DFT-PBEsol predicts that zinc oxide (-1.5% (0001) biaxial strain, out-of-plane dimension fixed) has an energy difference ΔE with respect to the unstrained lattice of 7.024 meV/atom and a ⟨σ∥⟩ (tension positive) of -5.162 GPa.